PBE+D3(BJ) run on ScNbCl8 (P2) finished: cell volume (Z = 1) = 264.7 Å³
GGA-PBEsol run on SrFe2O4 (Imma) finished: unit cell volume (28 atoms) = 345.8 Å³
r2SCAN+rVV10 run on HfS2 (P63/mmc) finished: unit cell volume = 147.2 Å³, number of atoms in the cell = 6
PBE+D3(BJ) run on W4Se5Te3 (Cm) finished: volume of the unit cell = 518.2 Å³, number of formula units Z = 2
PET-MAD-S 1.6 (machine-learned potential) run on Sc3IrRhGa (I4/mmm) finished: cell volume V (Z = 4) = 414.6 Å³
MACE-MPA-0 (machine-learned potential) run on CuNiSnSe4 (Imma) finished: cell volume V (28 atoms) = 604.3 Å³
HSE run on orthorhombic CaVO3 finished: cell volume (20 atoms) = 214.0 Å³, volume per atom = 10.70 Å³
HSE run on Sr4ZnIn (P4/mmm) finished: unit-cell volume = 240.4 Å³, number of atoms in the cell = 6, volume per atom = 40.06 Å³
GGA-PBEsol run on wurtzite beryllium telluride finished: cell volume V (4 atoms) = 88.33 Å³
GGA-PBEsol run on K2BaSnI6 (R3) finished: cell volume V (hexagonal axes, 30 atoms) = 1414 Å³
DFT-LDA run on Zr3Ta3C4Ge2 (P3m1) finished: conventional cell volume = 202.3 Å³, number of formula units Z = 1
AFQMC run on cubic perovskite calcium zirconate finished: unit-cell volume (5 atoms) = 69.02 Å³
r²SCAN run on MgLu2Ag (Fm-3m) finished: volume of the unit cell = 378.9 Å³, number of formula units Z = 4, volume per atom = 23.68 Å³
GGA-PBEsol run on ordered Mg1.5Zn0.5Si (Pn-3m) finished: volume of the conventional unit cell = 239.0 Å³, number of atoms in the cell = 12
PBE+D3(BJ) run on ordered Hf0.5Ti0.5NBr (Pmm2) finished: volume of the unit cell (6 atoms) = 117.3 Å³
r²SCAN run on ZnInF6 (R-3) finished: volume of the conventional unit cell (hexagonal axes, 24 atoms) = 316.2 Å³